Simulation summary

Co19Ge12 [No. 1] / DFT-r2SCAN / energy above the hull (EAH): 59 meV atom⁻¹ / E_coh: 4.42 eV/atom / total density of states (TDOS) at EF: 0.47 per eV per atom / band-structure Sommerfeld coefficient γ_band: 34.4 mJ/(mol K²) / ρ_calc: 8.67 g/cc
Zn(NH3)CO3 [No. 33] / r²SCAN+rVV10 / isochoric molar heat capacity at 50 K: 27.9 J/(mol K) / isochoric molar heat capacity at 100 K: 56.7 J/(mol K) / isochoric molar heat capacity at 200 K: 92.7 J/(mol K) / isochoric molar heat capacity at 298 K: 115.2 J/(mol K) / isochoric molar heat capacity at 600 K: 157.5 J/(mol K) / isochoric molar heat capacity at 1000 K: 184.5 J/(mol K)
Al3Ga2NiSc3 [No. 189] / PBEsol+DMFT / Sommerfeld parameter γ: 6.768 mJ/(mol K²)
Ga2Au8Sc [No. 2] / DFT-r2SCAN / energy above the hull (EAH): 58 meV atom⁻¹ / E_coh: 3.66 eV/atom / total density of states (TDOS) at EF: 0.29 per eV per atom / band-structure Sommerfeld coefficient γ_band: 7.5 mJ/(mol K²) / ρ_calc: 15.27 g/cc / E_form (SOC): -0.301 eV/atom
Heusler GaZrNi2 / DFT-r2SCAN / vib. entropy (50 K): 18.4 J/(mol K) / vib. entropy (100 K): 53.6 J/(mol K) / vib. entropy (200 K): 109.6 J/(mol K) / vib. entropy (298 K): 146.8 J/(mol K) / vib. entropy (600 K): 214.8 J/(mol K) / vib. entropy (1000 K): 265.2 J/(mol K)
Al8Zr3Y [No. 156] / DFT-r2SCAN / energy above the hull (EAH): 24 meV atom⁻¹ / E_coh: 4.74 eV/atom / total density of states (TDOS) at EF: 0.40 per eV per atom / band-structure Sommerfeld coefficient γ_band: 11.3 mJ/(mol K²) / ρ_calc: 4.40 g/cc
Ga3InCa3 [No. 12] / DFT-r2SCAN / energy above the hull (EAH): 36 meV atom⁻¹ / E_coh: 3.00 eV/atom / total density of states (TDOS) at EF: 0.47 per eV per atom / band-structure Sommerfeld coefficient γ_band: 7.77 mJ/(mol K²) / ρ_calc: 4.15 g/cc
SnAl2Pd8 [No. 12] / DFT-r2SCAN / energy above the hull (EAH): 34 meV atom⁻¹ / E_coh: 4.54 eV/atom / total density of states (TDOS) at EF: 0.38 per eV per atom / band-structure Sommerfeld coefficient γ_band: 9.9 mJ/(mol K²) / ρ_calc: 10.2 g/cc / E_form (SOC): -0.608 eV/atom
Pt2Y7Se2 [No. 44] / DFT-r2SCAN / energy above the hull (EAH): 18 meV atom⁻¹ / E_coh: 5.39 eV/atom / total density of states (TDOS) at EF: 0.72 per eV per atom / band-structure Sommerfeld coefficient γ_band: 18.7 mJ/(mol K²) / ρ_calc: 6.90 g/cc / E_form (SOC): -1.271 eV/atom
M-europium orthotantalate (EuTaO4) / DFT-r2SCAN / isochoric molar heat capacity at 50 K: 20.4 J/(mol K) / isochoric molar heat capacity at 100 K: 51.6 J/(mol K) / isochoric molar heat capacity at 200 K: 93.0 J/(mol K) / isochoric molar heat capacity at 298 K: 115.2 J/(mol K) / isochoric molar heat capacity at 600 K: 138.6 J/(mol K) / isochoric molar heat capacity at 1000 K: 145.2 J/(mol K)
Cu2Pd3Mg [No. 164] / DFT-r2SCAN / energy above the hull (EAH): 0.0 meV atom⁻¹ / E_coh: 4.01 eV/atom / total density of states (TDOS) at EF: 0.21 per eV per atom / band-structure Sommerfeld coefficient γ_band: 2.94 mJ/(mol K²) / ρ_calc: 9.41 g/cc
Cu9Al4 with Au on 4 of 36 Cu sites / DFT-r2SCAN / excess volume relative to the pure elements: -3.58 % / ΔHf: -0.244 eV/atom / energy above competing phases: 0.00088 eV/atom
InRhY [No. 189] / DFT-r2SCAN / energy above the hull (EAH): 6 meV atom⁻¹ / E_coh: 4.82 eV/atom / total density of states (TDOS) at EF: 0.59 per eV per atom / band-structure Sommerfeld coefficient γ_band: 4.20 mJ/(mol K²) / ρ_calc: 8.03 g/cc
Al2Zn2Sc [No. 139] / DFT-r2SCAN / energy above the hull (EAH): 57 meV atom⁻¹ / E_coh: 3.15 eV/atom / total density of states (TDOS) at EF: 0.26 per eV per atom / band-structure Sommerfeld coefficient γ_band: 3.05 mJ/(mol K²) / ρ_calc: 4.48 g/cc
LuCrO3 [Pnma] / r²SCAN+U / isochoric molar heat capacity at 50 K: 13.5 J/(mol K) / isochoric molar heat capacity at 100 K: 35.0 J/(mol K) / isochoric molar heat capacity at 200 K: 73.0 J/(mol K) / isochoric molar heat capacity at 298 K: 94.0 J/(mol K) / isochoric molar heat capacity at 600 K: 115.5 J/(mol K) / isochoric molar heat capacity at 1000 K: 121.0 J/(mol K)
SrCu2(BO3)2 [I-42m] / DFT-r2SCAN / vib. entropy (50 K): 20 J/(mol K) / vib. entropy (100 K): 64 J/(mol K) / vib. entropy (200 K): 146 J/(mol K) / vib. entropy (298 K): 212 J/(mol K) / vib. entropy (600 K): 360 J/(mol K) / vib. entropy (1000 K): 487 J/(mol K)